Calculated properties

BrSeTe (P1̄, No. 2)
functional: r2SCAN+rVV10
net moment per formula unit: 0.00 μB

Cl₆CuNaRe (P2₁, No. 4)
functional: r2SCAN+rVV10
magnetic moment: 0.00 μB per formula unit

Cl₆PrY (P6̄, No. 174)
functional: r2SCAN+rVV10
remark: 4f moments left out
net moment m per formula unit: 0.00 μB

F₇ScZr (Cmcm, No. 63)
functional: r2SCAN+rVV10
net magnetic moment: 0.00 μB per formula unit